First-principles data

- Ge2As2Se5 [P-3m1, no. 164]: vdW-DF-cx magnetization M 0.00 μB/atom
- Ca2InSbN4 [Pmn2_1, no. 31]: DFT-r2SCAN magnetization M 0.00 μB/atom
- RbMnH4 [C2/m, no. 12]: DFT-r2SCAN magnetization M 0.50 μB/atom
- ScGa5As [P4/mmm, no. 123]: DFT-r2SCAN magnetization M 0.00 μB/atom
- Ca2Ru2Zn15 [R-3m, no. 166]: DFT-r2SCAN magnetization M 0.00 μB/atom
- Gd2InGe2 [P4/mbm, no. 127]: DFT-r2SCAN magnetization M 0.00 μB/atom
- Ga2CrTeO8 [Cmmm, no. 65], +2.4% biaxial strain in the (001) plane, other dimensions held: TM magnetization M 0.17 μB/atom
- La3Au8Al3 [Immm, no. 71]: DFT-r2SCAN magnetization M 0.00 μB/atom
- Y11NbF36 [P1, no. 1]: DFT-r2SCAN (remark: the magnetic order is undecided) magnetization M 0.04 μB/atom
- cerium(III) vanadate (CeVO4) [P2_1/m, no. 11]: DFT-r2SCAN (remark: the magnetic order is undecided) magnetization M 0.17 μB/atom
- Y4Se3 [Cmmm, no. 65]: DFT-r2SCAN magnetization M 0.00 μB/atom
- CrCo5Pt6 [Immm, no. 71]: DFT-r2SCAN magnetization M 0.73 μB/atom
- Nd2Pd3Sb4 [P4mm]: r²SCAN+rVV10 (remark: 4f moments left out) magnetization M 0.00 μB/atom
- RbTl2VI6 [R3]: r²SCAN+U+rVV10 magnetization M 0.20 μB/atom
- Pu2Rh3As [R-3m]: DFT-r2SCAN magnetization M 0.00 μB/atom
- ZnInTe [P-4m2, no. 115]: r²SCAN+rVV10 magnetization M 0.00 μB/atom
- Mg3SiTe [R-3m, no. 166]: r²SCAN+rVV10 magnetization M 0.00 μB/atom
- Ca2Cu2HfS5 [C2/m, no. 12]: DFT-r2SCAN magnetization M 0.00 μB/atom
- Sc2OsSi2 [Pbam]: DFT-r2SCAN magnetization M 0.00 μB/atom
- HgBe4Te5 [I-4, no. 82]: DFT-r2SCAN magnetization M 0.00 μB/atom
- Cu2Co3O4 [R-3m]: r²SCAN+U magnetization M 0.00 μB/atom
- Tl3ScPa2Te6 [C2/m]: r²SCAN+rVV10 magnetization M 0.33 μB/atom
- ZrTiZn4 [F-43m, no. 216]: r²SCAN+rVV10 magnetization M 0.43 μB/atom
- Rb3CrTe4 [I-43m]: DFT (LDA) magnetization M 0.12 μB/atom